DFT results

(100) SrAg<sub>2</sub>GeS<sub>4</sub> surface (I-42m, #121) by r2SCAN+rVV10 -> surface ionisation energy 5.4 eV
(010) orthorhombic calcium titanium trioxide surface, O-terminated, with Ti beneath, from the bulk band edges by HSE06 hybrid DFT -> surface ionisation energy 7.6 eV
Sr3B2S6 (C2/c), (001) surface, ending in S over Sr, from the bulk band edges by r2SCAN meta-GGA -> surface ionisation energy 4.9 eV
(0001) ScAlTeO<sub>6</sub> surface (P-31c, #163), terminated by half a layer of Sc, with 3 O beneath, from the bulk band edges by HSE06 hybrid DFT -> surface ionisation energy 9.8 eV
Cs<sub>2</sub>WS<sub>4</sub> (cesium tetrathiotungstate) (Pnma, #62), (100) slab, CsS-terminated, with CsS<sub>2</sub> beneath, from the bulk band edges by r2SCAN+rVV10 -> surface ionisation energy 5.3 eV
(11-20) CdInAsS surface (R3m, #160), CdInAsS-terminated, with CdInAsS beneath, from the bulk band edges by r2SCAN+rVV10 -> surface ionisation energy 5.3 eV
(103) Ba<sub>2</sub>Zn<sub>3</sub>As<sub>2</sub>O<sub>2</sub> surface (I4/mmm, #139), terminated by half a layer of ZnO, with BaZn beneath, from the bulk band edges by r2SCAN meta-GGA -> surface ionisation energy 3.4 eV
(010) Al<sub>5</sub>P<sub>3</sub>As<sub>2</sub> surface (Cm, #8), 7.8 Å film by r2SCAN meta-GGA -> surface ionisation energy 5.9 eV
(100) Pb<sub>3</sub>MoO<sub>6</sub> surface (Pnma, #62) by r2SCAN meta-GGA -> surface ionisation energy 7.1 eV
(11-20) MgBe<sub>2</sub>P<sub>2</sub> surface (P-3m1, #164), 7.3 Å film by HSE06 hybrid DFT -> surface ionisation energy 5.4 eV
(01-11) Ba<sub>5</sub>Ta<sub>4</sub>O<sub>15</sub> surface (P-3m1, #164), BaO-terminated, with Ba beneath, from the bulk band edges by r2SCAN meta-GGA -> surface ionisation energy 4.3 eV
orthorhombic BaCaGa4O8 (barium calcium gallium oxide) (Imm2), (0 1 0) surface plane, BaCaO2-terminated, with Ga2O3 beneath, from the bulk band edges by HSE06 hybrid DFT -> surface ionisation energy 6.0 eV
(100) BaLa<sub>2</sub>PdO<sub>5</sub> surface (P4/mbm, #127), La-terminated, with 2 O beneath, from the bulk band edges by HSE06 hybrid DFT -> surface ionisation energy 4.5 eV
(10-3) Ca<sub>4</sub>Nb<sub>2</sub>O<sub>9</sub> surface (P2<sub>1</sub>/c, #14), O-terminated, with CaNb<sub>2</sub>O<sub>4</sub> beneath, from the bulk band edges by r2SCAN meta-GGA -> surface ionisation energy 6.1 eV
Mg3CdTe4 (P-4m2), (100) surface, ending in MgCdTe2 over Mg2Te2, from the bulk band edges by r2SCAN+rVV10 -> surface ionisation energy 6.0 eV
(101) chalcopyrite InAlAs<sub>2</sub> surface, terminated by half a layer of As, with In beneath, from the bulk band edges by HSE06 hybrid DFT -> surface ionisation energy 5.2 eV